Simulation summary

AlYAu2 in #225; HSE06; formation energy from the elements: -0.7 eV per atom
Ti3Al2O in #213; r2SCAN; volume per atom: 14 Å^3/atom
YCuS2 in #156; r2SCAN; constant-volume specific heat capacity at 298 K: 0.425 J g⁻¹ K⁻¹
AgCu3F6 in C2/m; r2SCAN+U; mean Ag Bader volume: 18.1 Å3; mean Cu Bader volume: 10.7 Å3; mean F Bader volume: 12.3 Å3